First-principles data

| Formula | Space group | Method | min. optical phonon freq. at Γ (imag. as negative) [cm-1] |
|---|---|---|---|
| ordered Sn0.1Ge0.3Si0.6 | I-4m2, #119 | LDA | 67.70 |